Calculated properties

When Sc6PdAl5 (space group Cmmm) is calculated with DFT (r2SCAN), the unscreened free-carrier plasma energy ħω_p is 2.66 eV, the smallest principal value of unscreened ħω_p is 2.08 eV, the lowest plasmon energy ħω_pl is 14.07 eV, the quasi-static Q_LSPR (−ε1/ε2) at 633 nm is 0.01, the solar absorptance αs (opaque) is 45 % and the VLT (10 nm film) is 23 %.

When Sc₃InO (scandium indium oxide) (space group Cmcm, No. 63) is calculated with DFT (r2SCAN), the unscreened free-carrier plasma energy ħω_p is 1.70 eV, the smallest principal value of unscreened ħω_p is 1.42 eV, the lowest plasmon energy ħω_pl is 12.93 eV, the solar absorptance αs (opaque) is 49 %, the VLT (10 nm film) is 26 % and the width of the hyperbolic frequency range is 0.00 eV.

We ran DFT (r2SCAN) on Y₃RhAg intermetallic (space group C2/m, No. 12) and found that its unscreened free-carrier plasma energy ħω_p is 2.52 eV, its smallest principal value of unscreened ħω_p is 2.29 eV, its lowest plasmon energy ħω_pl is 11.94 eV, its quasi-static Q_LSPR (−ε1/ε2) at 633 nm is 0.25, its solar absorptance αs (opaque) is 44 % and its VLT (10 nm film) is 34 %.

We ran DFT (r2SCAN) on LaIr2Ga3 (space group Cmcm) and found that its unscreened free-carrier plasma energy ħω_p is 4.09 eV, its smallest principal value of unscreened ħω_p is 3.63 eV, its lowest plasmon energy ħω_pl is 14.24 eV, its quasi-static Q_LSPR (−ε1/ε2) at 633 nm is 0.31, its solar absorptance αs (opaque) is 43 % and its VLT (10 nm film) is 32 %.

When Sr₄ZnIn₃ intermetallic (space group P4/mmm, No. 123) is calculated with DFT (r2SCAN), the unscreened free-carrier plasma energy ħω_p is 4.87 eV, the smallest principal value of unscreened ħω_p is 4.06 eV, the lowest plasmon energy ħω_pl is 10.05 eV, the quasi-static Q_LSPR (−ε1/ε2) at 633 nm is 0.62, the solar absorptance αs (opaque) is 33 % and the VLT (10 nm film) is 36 %.

We ran DFT (r2SCAN) on SrMg₅Sn₂ intermetallic (space group Immm, No. 71) and found that its unscreened free-carrier plasma energy ħω_p is 2.59 eV, its smallest principal value of unscreened ħω_p is 2.27 eV, its lowest plasmon energy ħω_pl is 11.70 eV, its solar absorptance αs (opaque) is 43 %, its VLT (10 nm film) is 15 % and its width of the hyperbolic frequency range is 0.00 eV.

We ran DFT (r2SCAN) on Rh₂Zn intermetallic (space group Cm, No. 8) and found that its unscreened free-carrier plasma energy ħω_p is 4.65 eV, its smallest principal value of unscreened ħω_p is 3.13 eV, its lowest plasmon energy ħω_pl is 21.05 eV, its quasi-static Q_LSPR (−ε1/ε2) at 633 nm is 0.56, its solar absorptance αs (opaque) is 28 % and its VLT (10 nm film) is 16 %.

We ran DFT (r2SCAN) on Sr₂Ir₄Ga₃Sn intermetallic (space group P-4m2, No. 115) and found that its unscreened free-carrier plasma energy ħω_p is 4.17 eV, its smallest principal value of unscreened ħω_p is 2.81 eV, its lowest plasmon energy ħω_pl is 13.01 eV, its quasi-static Q_LSPR (−ε1/ε2) at 633 nm is 0.17, its solar absorptance αs (opaque) is 40 % and its VLT (10 nm film) is 23 %.

We ran DFT (r2SCAN) on Mo₁₂NiAl₃ intermetallic (space group Pmmm, No. 47) and found that its unscreened free-carrier plasma energy ħω_p is 2.82 eV, its smallest principal value of unscreened ħω_p is 1.89 eV, its lowest plasmon energy ħω_pl is 22.42 eV, its solar absorptance αs (opaque) is 36 %, its VLT (10 nm film) is 13 % and its width of the hyperbolic frequency range is 0.00 eV.

When FeB-type YCu (space group Pnma, No. 62) is calculated with DFT (r2SCAN), the unscreened free-carrier plasma energy ħω_p is 3.09 eV, the smallest principal value of unscreened ħω_p is 2.97 eV, the lowest plasmon energy ħω_pl is 12.69 eV, the quasi-static Q_LSPR (−ε1/ε2) at 633 nm is 0.59, the solar absorptance αs (opaque) is 39 % and the VLT (10 nm film) is 37 %.

We ran DFT (r2SCAN) on La₂Cu₃AlGe₄ (lanthanum copper aluminum germanide) (space group P-4m2, No. 115) and found that its unscreened free-carrier plasma energy ħω_p is 3.08 eV, its smallest principal value of unscreened ħω_p is 1.48 eV, its lowest plasmon energy ħω_pl is 14.64 eV, its solar absorptance αs (opaque) is 44 %, its VLT (10 nm film) is 20 % and its width of the hyperbolic frequency range is 0.00 eV.

We ran r2SCAN+rVV10 on Y₈GeAs₃Te₃ (space group R-3m, No. 166) and found that its unscreened free-carrier plasma energy ħω_p is 2.85 eV, its smallest principal value of unscreened ħω_p is 2.33 eV, its lowest plasmon energy ħω_pl is 15.58 eV, its solar absorptance αs (opaque) is 63 %, its VLT (10 nm film) is 55 % and its width of the hyperbolic frequency range is 0.00 eV.

When ScHfNi₂Sb₂ (scandium hafnium nickel antimonide) (space group I-42d, No. 122) is calculated with DFT (r2SCAN), the unscreened free-carrier plasma energy ħω_p is 3.67 eV, the smallest principal value of unscreened ħω_p is 3.48 eV, the lowest plasmon energy ħω_pl is 0.91 eV, the width of the transparency window above the plasmon is 0.16 eV, the solar absorptance αs (opaque) is 58 % and the VLT (10 nm film) is 28 %.

When HoPt₂In intermetallic (space group P6₃/mmc, No. 194) is calculated with DFT (r2SCAN), the unscreened free-carrier plasma energy ħω_p is 4.85 eV, the smallest principal value of unscreened ħω_p is 4.30 eV, the lowest plasmon energy ħω_pl is 12.62 eV, the quasi-static Q_LSPR (−ε1/ε2) at 633 nm is 0.28, the solar absorptance αs (opaque) is 39 % and the VLT (10 nm film) is 34 %.

We ran DFT (r2SCAN) on YZr₂Al₆ intermetallic (space group P6/mmm, No. 191) and found that its unscreened free-carrier plasma energy ħω_p is 4.48 eV, its smallest principal value of unscreened ħω_p is 2.73 eV, its lowest plasmon energy ħω_pl is 15.83 eV, its solar absorptance αs (opaque) is 46 %, its VLT (10 nm film) is 25 % and its width of the hyperbolic frequency range is 0.00 eV.

We ran DFT (r2SCAN) on Zr₃NiP₂ (zirconium nickel phosphide) (space group Pnma, No. 62) and found that its unscreened free-carrier plasma energy ħω_p is 2.72 eV, its smallest principal value of unscreened ħω_p is 1.87 eV, its lowest plasmon energy ħω_pl is 18.65 eV, its solar absorptance αs (opaque) is 48 %, its VLT (10 nm film) is 25 % and its width of the hyperbolic frequency range is 0.00 eV.